First-principles data

formula  symmetry  functional  r2SCAN isobaric heat capacity at room temperature [J/(mol K)]
V5S8 (vanadium sulfide)  C2/m, monoclinic  r²SCAN, quasi-harmonic to first order, at constant pressure, with the electrons' part, if any  294
ordered Mg0.5Hg0.25Cd0.25S  I-42m, tetragonal  r²SCAN+rVV10, quasi-harmonic to first order, at constant pressure, with the electrons' part, if any  45.2